{"compound": "orthorhombic Yb4Ni2C5 (ytterbium nickel carbide)", "space_group": "#25", "method": "r2SCAN", "magnetic moment [Bohr magnetons per atom]": 0.0}
{"compound": "orthorhombic SrSn2Te3 (strontium tin telluride)", "space_group": "#71", "method": "r2SCAN+rVV10", "electron effective mass m* [m_0]": 0.14}
{"compound": "K2PaIrO6", "space_group": "Fm-3m", "method": "r2SCAN", "magnetic moment [Bohr magnetons per atom]": 0.0}
{"compound": "rhombohedral VHfTaS6 (vanadium hafnium tantalum sulfide)", "space_group": "#146", "method": "r2SCAN+D3(BJ)", "a-axis length [angstrom]": 5.995, "c [angstrom]": 17.40, "volumetric mass density [g/cm³]": 5.545, "average distance from each atom to its closest neighbor [angstrom]": 2.445}
{"compound": "monoclinic Ca-Ir-Zn compound Ca5Ir2Zn5", "space_group": "#12", "method": "r2SCAN", "occupation n_5d per Ir atom": 8.8, "iridium 5d band centre (filled states only, Fermi level at zero) [eV]": -2.13, "occupation n_3d per Zn atom": 10, "zinc 3d band centre (filled states only, Fermi level at zero) [eV]": -7.34}
{"compound": "SrPdF4", "space_group": "I4/mcm", "system": "holes", "method": "HSE06 + spin-orbit coupling", "remark": "The holes are so heavy that they may hop rather than move in bands, which the calculation assumes", "thermoelectric power (TEP) at 300 K with doping of 1e+18 per cubic centimetre [μV K⁻¹]": 802, "thermoelectric power (TEP) at 300 K with doping of 1e+19 per cubic centimetre [μV K⁻¹]": 603, "thermoelectric power (TEP) at 300 K with doping of 1e+20 per cubic centimetre [μV K⁻¹]": 405, "thermoelectric power (TEP) at 300 K with doping of 1e+21 per cubic centimetre [μV K⁻¹]": 208}
{"compound": "orthorhombic Nb-W-Ru-Co compound NbWRuCo5", "space_group": "#25", "system": "neutral V_{W} center, 32 atoms per supercell, pure elements as reference", "method": "SOGGA11", "remark": "doubtful: it includes the strain energy of another functional's geometry", "defect formation energy [eV]": 2.4}
{"compound": "tetragonal Ca2Ni3AlP4 (calcium nickel aluminum phosphide)", "space_group": "#115", "method": "r2SCAN", "average volume per atom [Å3/atom]": 15}
{"compound": "tetragonal BaPb3Br4F4", "space_group": "#99", "method": "r2SCAN", "EFG tensor eigenvalue Vzz for Ba [×10²¹ V/m²]": 1.78, "asymmetry parameter η of the Ba EFG tensor": 0.00, "modulus of the barium nuclear quadrupole coupling e²Qq/h [MHz]": 10.1, "highest zero-field quadrupole resonance frequency of the Ba nuclei [MHz]": 5.07}
{"compound": "trigonal carborundum (SiC)", "space_group": "#156", "system": "(11-20) in-plane biaxial strain of +3%", "method": "HSEsol", "calculated band gap [eV]": 2.3, "measured": "unstrained SiC (phase not stated): band gap 2.3 eV (298 K, one of two polymorphs)"}
{"compound": "MnFeInGa", "space_group": "Pmmm", "method": "LDA", "DOS within ~0.4 eV of EF [states/eV per atom]": 0.870, "spin polarisation near the Fermi level [%]": -52.40, "largest local spin magnetic moment μ_spin [μ_B]": 2.544}
{"compound": "monoclinic CoMnO3 (cobalt manganese oxide)", "space_group": "#12", "method": "HSE06", "calculated band gap [eV]": 1.9}
{"compound": "rhombohedral In2Ga3P3As2", "space_group": "#160", "method": "r2SCAN", "lowest optical-branch frequency at the BZ center (negative for an imaginary mode) [1/cm]": 39.92, "Tr(κL)/3 at 300 K [W/m-K]": 19.74, "κL perpendicular to c at 300 K [W/m-K]": 22.93}
{"compound": "orthorhombic Ca-Pd-Pt-Zn compound Ca2PdPtZn", "space_group": "#44", "method": "r2SCAN", "mean net atomic charge of Ca from Bader analysis [e]": 1.36, "mean net atomic charge of Pd from Bader analysis [e]": -1.11, "mean net atomic charge of Pt from Bader analysis [e]": -1.57, "mean net atomic charge of Zn from Bader analysis [e]": -0.04}
{"compound": "Ag2MgMn2O6", "space_group": "R-3", "method": "HSE06", "calculated lowest direct bandgap [eV]": 2.65}
{"compound": "monoclinic Co-Ni-Cu compound Co4Ni8Cu", "space_group": "#12", "method": "r2SCAN", "magnetic moment at the Cu site [μ_B]": 0.04}